Computed values

Compound & Symmetry & Method & r2SCAN band gap before spin-orbit correction [eV] \\
\hline
Ac(OH)$_{2}$Br & P2$_{1}$/m, monoclinic & r2SCAN & 5.17 \\